Simulation summary

| compound | space group | theory | result |
|---|---|---|---|
| cubic NaClO3 | - | optB88-vdW | unit cell volume 280.6 Å³; number of formula units Z 4 |
| LaAl5 | Cmmm | DFT (r2SCAN) | volume of the unit cell 240.5 Å³; number of formula units Z 2; volume per atom 20.04 Å³ |
| Ba2TaGaAs4 | I-4 | hybrid DFT (HSE06) | unit cell volume 481.1 Å³; number of atoms in the cell 16 |
| SrAg2GaZn | Imm2 | DFT (PBEsol) | conventional cell volume (10 atoms) 212.8 Å³ |
| SnC7 | R3 | GFN1-xTB (tight binding) | unit cell volume (hexagonal axes) 169.4 Å³; number of atoms in the cell 24 |
| CsSc2Si2Te2 | P-3m1 | DFT (r2SCAN) | unit cell volume (Z = 1) 186.6 Å³; volume per atom 26.66 Å³ |
| TiPdGe2 | Pmn21 | DFT (PBE) | volume of the conventional unit cell (Z = 2) 132.7 Å³ |
| Zn3Si7P6 | P-42m | LAK | volume of the unit cell 631.4 Å³; number of atoms in the cell 32 |
| Ba3Zn2Sn2 | C2/m | DFT (r2SCAN) | volume of the unit cell (Z = 2) 491.5 Å³; volume per atom 35.11 Å³ |
| Ti3Ni4Ge4 | Immm | PET-OMat-S (machine-learned potential) | volume of the unit cell 308.3 Å³; number of formula units Z 2 |
| K4Ni7Ge2 | R-3m | DFT (PBE) | volume of the unit cell (hexagonal axes) 789.0 Å³; number of formula units Z 3 |
| BaMg2Sb2 | P-3m1 | DFT (PBEsol) | volume of the conventional unit cell 158.2 Å³; number of formula units Z 1; volume per atom 31.64 Å³ |